Simulation summary

## Tl$_3$AsSe$_4$ (space group Pnma)
r²SCAN+rVV10 shifted to the HSE06 gap results
refractive index at long wavelengths: 3.01
electronic permittivity: 9.08
refractive index at 589 nm: 3.52
birefringence at long wavelengths: 0.163
birefringence at 589 nm: 0.117
onset of direct absorption at 1 per μm: 1.59 eV